## SrLa5Bi6 [C2/m, monoclinic]
r2SCAN+rVV10 results
energy above hull (E_hull): 32 meV/atom
cohesive energy Ec: 4.42 eV atom⁻¹
Fermi-level density of states: 0.39 per eV per atom
unenhanced Sommerfeld coefficient γ: 11.2 mJ/(mol K²)
volumetric mass density: 7.67 g/cc
formation energy E_f calculated with spin–orbit coupling (SOC): -1.242 eV atom⁻¹

## VCr3Rh12 [P4/mmm, tetragonal]
DFT (r2SCAN) results
energy above hull (E_hull): 8 meV/atom
cohesive energy Ec: 5.24 eV atom⁻¹
Fermi-level density of states: 0.97 per eV per atom
unenhanced Sommerfeld coefficient γ: 36.6 mJ/(mol K²)
volumetric mass density: 11.03 g/cc

## Mg3Au2Ga [Immm, orthorhombic]
DFT (r2SCAN) results
energy above hull (E_hull): 52 meV/atom
cohesive energy Ec: 2.90 eV atom⁻¹
Fermi-level density of states: 0.30 per eV per atom
unenhanced Sommerfeld coefficient γ: 4.20 mJ/(mol K²)
volumetric mass density: 7.82 g/cc
formation energy E_f calculated with spin–orbit coupling (SOC): -0.439 eV atom⁻¹

## La3NiPt [P21/m, monoclinic]
DFT (r2SCAN) results
energy above hull (E_hull): 35 meV/atom
cohesive energy Ec: 5.05 eV atom⁻¹
Fermi-level density of states: 0.76 per eV per atom
unenhanced Sommerfeld coefficient γ: 8.90 mJ/(mol K²)
volumetric mass density: 8.22 g/cc
formation energy E_f calculated with spin–orbit coupling (SOC): -0.610 eV atom⁻¹

## Zr4CoGa12 [Im-3m, cubic]
DFT (r2SCAN) results
energy above hull (E_hull): 75 meV/atom
cohesive energy Ec: 4.06 eV atom⁻¹
Fermi-level density of states: 0.38 per eV per atom
unenhanced Sommerfeld coefficient γ: 15.3 mJ/(mol K²)
volumetric mass density: 7.47 g/cc

## CaY3Ir [P21/m]
DFT (r2SCAN) results
energy above hull (E_hull): 48 meV/atom
cohesive energy Ec: 4.75 eV atom⁻¹
Fermi-level density of states: 0.86 per eV per atom
unenhanced Sommerfeld coefficient γ: 10.15 mJ/(mol K²)
volumetric mass density: 5.43 g/cc
formation energy E_f calculated with spin–orbit coupling (SOC): -0.424 eV atom⁻¹

## Sc11Ag4Al9 [Cmmm, orthorhombic]
DFT (r2SCAN) results
energy above hull (E_hull): 32 meV/atom
cohesive energy Ec: 4.07 eV atom⁻¹
Fermi-level density of states: 0.55 per eV per atom
unenhanced Sommerfeld coefficient γ: 31.4 mJ/(mol K²)
volumetric mass density: 4.16 g/cc

## LaY2Sb2 [P4/mbm, tetragonal]
r2SCAN+rVV10 results
energy above hull (E_hull): 77 meV/atom
cohesive energy Ec: 4.84 eV atom⁻¹
Fermi-level density of states: 0.38 per eV per atom
unenhanced Sommerfeld coefficient γ: 4.55 mJ/(mol K²)
volumetric mass density: 6.35 g/cc
formation energy E_f calculated with spin–orbit coupling (SOC): -1.135 eV atom⁻¹

## VNiRh2 [R-3m, rhombohedral]
DFT (r2SCAN) results
energy above hull (E_hull): 20 meV/atom
cohesive energy Ec: 5.39 eV atom⁻¹
Fermi-level density of states: 0.64 per eV per atom
unenhanced Sommerfeld coefficient γ: 6.04 mJ/(mol K²)
volumetric mass density: 10.26 g/cc

## AgAu4Sb [Cmmm]
DFT (r2SCAN) results
energy above hull (E_hull): 105 meV/atom
cohesive energy Ec: 3.13 eV atom⁻¹
Fermi-level density of states: 0.32 per eV per atom
unenhanced Sommerfeld coefficient γ: 4.50 mJ/(mol K²)
volumetric mass density: 14.92 g/cc
formation energy E_f calculated with spin–orbit coupling (SOC): 0.064 eV atom⁻¹

## CrMnFe [P3m1, trigonal]
DFT (r2SCAN) results
energy above hull (E_hull): 186 meV/atom
cohesive energy Ec: 3.61 eV atom⁻¹
Fermi-level density of states: 0.66 per eV per atom
unenhanced Sommerfeld coefficient γ: 4.68 mJ/(mol K²)
volumetric mass density: 7.26 g/cc

## YRh4Ga2Al [R-3m]
DFT (r2SCAN) results
energy above hull (E_hull): 41 meV/atom
cohesive energy Ec: 5.28 eV atom⁻¹
Fermi-level density of states: 0.24 per eV per atom
unenhanced Sommerfeld coefficient γ: 4.56 mJ/(mol K²)
volumetric mass density: 9.21 g/cc

## SrGaSi [P63/mmc]
DFT (r2SCAN) results
energy above hull (E_hull): 0.0 meV/atom
cohesive energy Ec: 3.65 eV atom⁻¹
Fermi-level density of states: 0.34 per eV per atom
unenhanced Sommerfeld coefficient γ: 2.40 mJ/(mol K²)
volumetric mass density: 4.30 g/cc

## Ti2Pd6Pt [C2/m, monoclinic]
DFT (r2SCAN) results
energy above hull (E_hull): 63 meV/atom
cohesive energy Ec: 5.00 eV atom⁻¹
Fermi-level density of states: 0.73 per eV per atom
unenhanced Sommerfeld coefficient γ: 15.48 mJ/(mol K²)
volumetric mass density: 11.5 g/cc
formation energy E_f calculated with spin–orbit coupling (SOC): -0.586 eV atom⁻¹

## La10Ga3Ge3 [P-62m, hexagonal]
DFT (r2SCAN) results
energy above hull (E_hull): 56 meV/atom
cohesive energy Ec: 4.37 eV atom⁻¹
Fermi-level density of states: 0.61 per eV per atom
unenhanced Sommerfeld coefficient γ: 23.0 mJ/(mol K²)
volumetric mass density: 6.03 g/cc

## Yb5Ni4Sn10 [P4/mbm, tetragonal]
DFT (r2SCAN) results
energy above hull (E_hull): 0.0 meV/atom
cohesive energy Ec: 3.75 eV atom⁻¹
Fermi-level density of states: 0.74 per eV per atom
unenhanced Sommerfeld coefficient γ: 33.1 mJ/(mol K²)
volumetric mass density: 8.96 g/cc
formation energy E_f calculated with spin–orbit coupling (SOC): -0.529 eV atom⁻¹

## Sr2Cu2CmRuO9 [P3m1, trigonal]
DFT (r2SCAN) results
energy above hull (E_hull): 73 meV/atom
cohesive energy Ec: 5.07 eV atom⁻¹
Fermi-level density of states: 0.08 per eV per atom
unenhanced Sommerfeld coefficient γ: 0.23 ×10⁻⁴ k_B/K per atom
volumetric mass density: 7.59 g/cc
total magnetic moment: 4.03 μB per formula unit

## Pd2Cu2AgAu2 [C2/m, monoclinic]
DFT (r2SCAN) results
energy above hull (E_hull): 37 meV/atom
cohesive energy Ec: 3.77 eV atom⁻¹
Fermi-level density of states: 0.28 per eV per atom
unenhanced Sommerfeld coefficient γ: 4.69 mJ/(mol K²)
volumetric mass density: 13.28 g/cc
formation energy E_f calculated with spin–orbit coupling (SOC): -0.101 eV atom⁻¹

## ZrTi2Fe [P4/mmm, tetragonal]
DFT (r2SCAN) results
energy above hull (E_hull): 75 meV/atom
cohesive energy Ec: 4.97 eV atom⁻¹
Fermi-level density of states: 1.14 per eV per atom
unenhanced Sommerfeld coefficient γ: 10.72 mJ/(mol K²)
volumetric mass density: 6.01 g/cc

## W3Al8 [C2/m, monoclinic]
DFT (r2SCAN) results
energy above hull (E_hull): 0.0 meV/atom
cohesive energy Ec: 4.99 eV atom⁻¹
Fermi-level density of states: 0.06 per eV per atom
unenhanced Sommerfeld coefficient γ: 1.6 mJ/(mol K²)
volumetric mass density: 7.77 g/cc
formation energy E_f calculated with spin–orbit coupling (SOC): -0.181 eV atom⁻¹

## Ba2CuAs3 [Fmmm, orthorhombic]
r2SCAN+rVV10 results
energy above hull (E_hull): 57 meV/atom
cohesive energy Ec: 3.88 eV atom⁻¹
Fermi-level density of states: 0.29 per eV per atom
unenhanced Sommerfeld coefficient γ: 4.08 mJ/(mol K²)
volumetric mass density: 5.79 g/cc

## La3Co4Ga2 [C2/m, monoclinic]
DFT (r2SCAN) results
energy above hull (E_hull): 99 meV/atom
cohesive energy Ec: 4.27 eV atom⁻¹
Fermi-level density of states: 0.62 per eV per atom
unenhanced Sommerfeld coefficient γ: 13.05 mJ/(mol K²)
volumetric mass density: 7.27 g/cc

## Y3CuAu2Cd2In [Amm2, orthorhombic]
DFT (r2SCAN) results
energy above hull (E_hull): 0.0 meV/atom
cohesive energy Ec: 3.75 eV atom⁻¹
Fermi-level density of states: 0.65 per eV per atom
unenhanced Sommerfeld coefficient γ: 13.77 mJ/(mol K²)
volumetric mass density: 8.95 g/cc
formation energy E_f calculated with spin–orbit coupling (SOC): -0.701 eV atom⁻¹

## Rh2TiAl [Fm-3m, cubic]
DFT (r2SCAN) results
energy above hull (E_hull): 18 meV/atom
cohesive energy Ec: 5.85 eV atom⁻¹
Fermi-level density of states: 0.72 per eV per atom
unenhanced Sommerfeld coefficient γ: 6.80 mJ/(mol K²)
volumetric mass density: 8.31 g/cc

## SrPtZn [Pnma]
DFT (r2SCAN) results
energy above hull (E_hull): 6 meV/atom
cohesive energy Ec: 3.75 eV atom⁻¹
Fermi-level density of states: 0.30 per eV per atom
unenhanced Sommerfeld coefficient γ: 2.10 mJ/(mol K²)
volumetric mass density: 8.86 g/cc
formation energy E_f calculated with spin–orbit coupling (SOC): -0.737 eV atom⁻¹

## Y2MgPt3Ge4 [P-4m2, tetragonal]
DFT (r2SCAN) results
energy above hull (E_hull): 49 meV/atom
cohesive energy Ec: 5.14 eV atom⁻¹
Fermi-level density of states: 0.30 per eV per atom
unenhanced Sommerfeld coefficient γ: 7.0 mJ/(mol K²)
volumetric mass density: 9.57 g/cc
formation energy E_f calculated with spin–orbit coupling (SOC): -0.879 eV atom⁻¹

## BaSrAuGe3 [Fmmm, orthorhombic]
DFT (r2SCAN) results
energy above hull (E_hull): 3 meV/atom
cohesive energy Ec: 3.87 eV atom⁻¹
Fermi-level density of states: 0.15 per eV per atom
unenhanced Sommerfeld coefficient γ: 2.04 mJ/(mol K²)
volumetric mass density: 6.67 g/cc
formation energy E_f calculated with spin–orbit coupling (SOC): -0.732 eV atom⁻¹

## RhSi4P4 [P1, triclinic]
DFT (r2SCAN) results
energy above hull (E_hull): 77 meV/atom
cohesive energy Ec: 4.53 eV atom⁻¹
Fermi-level density of states: 0.39 per eV per atom
unenhanced Sommerfeld coefficient γ: 8.37 mJ/(mol K²)
volumetric mass density: 3.69 g/cc

## PdCuAl [Cmcm, orthorhombic]
DFT (r2SCAN) results
energy above hull (E_hull): 42 meV/atom
cohesive energy Ec: 4.44 eV atom⁻¹
Fermi-level density of states: 0.22 per eV per atom
unenhanced Sommerfeld coefficient γ: 1.56 mJ/(mol K²)
volumetric mass density: 8.19 g/cc

## IrPt7 [Fm-3m, cubic]
DFT (r2SCAN) results
energy above hull (E_hull): 45 meV/atom
cohesive energy Ec: 5.82 eV atom⁻¹
Fermi-level density of states: 1.80 per eV per atom
unenhanced Sommerfeld coefficient γ: 33.92 mJ/(mol K²)
volumetric mass density: 21.35 g/cc
formation energy E_f calculated with spin–orbit coupling (SOC): 0.045 eV atom⁻¹

## Cr4Pt15Cu [P4/mmm, tetragonal]
DFT (r2SCAN) results
energy above hull (E_hull): 2 meV/atom
cohesive energy Ec: 5.45 eV atom⁻¹
Fermi-level density of states: 1.19 per eV per atom
unenhanced Sommerfeld coefficient γ: 56.0 mJ/(mol K²)
volumetric mass density: 17.96 g/cc
formation energy E_f calculated with spin–orbit coupling (SOC): -0.281 eV atom⁻¹

## Hf6MnFe5 [Immm, orthorhombic]
DFT (r2SCAN) results
energy above hull (E_hull): 74 meV/atom
cohesive energy Ec: 5.50 eV atom⁻¹
Fermi-level density of states: 0.22 per eV per atom
unenhanced Sommerfeld coefficient γ: 6.1 mJ/(mol K²)
volumetric mass density: 12.75 g/cc
formation energy E_f calculated with spin–orbit coupling (SOC): -0.124 eV atom⁻¹